Computed values

When a neutral S monovacancy (VS) in SnGe2STe2 (P3m1, #156) (24-atom host supercell) is calculated with r2SCAN meta-GGA, the mean outward shift of the defect site's first shell of neighbours is -0.099 Å and the largest shift of a host atom is 0.236 Å.
When a neutral Rb-on-Fr antisite defect (RbFr) in FrRbSb3 (Fmmm, #69) (30-atom host supercell) is calculated with HSE06 hybrid DFT (remark: doubtful: the result may have an error that comes from the set-up or the analysis), the mean outward shift of the defect site's first shell of neighbours is -0.023 Å.
When a neutral Cs monovacancy (VCs) in Cs2ThCl6 (P-3m1, #164) (27-atom host supercell) is calculated with r2SCAN meta-GGA, the mean outward shift of the defect site's first shell of neighbours is 0.088 Å and the largest shift of a host atom is 0.138 Å.
When a neutral Te monovacancy (VTe) (site 3 of 3) in Hf2TiSe3Te3 (P3m1, #156) (36-atom host supercell) is calculated with r²SCAN+D3(BJ), the mean outward shift of the defect site's first shell of neighbours is 0.338 Å and the largest shift of a host atom is 0.366 Å.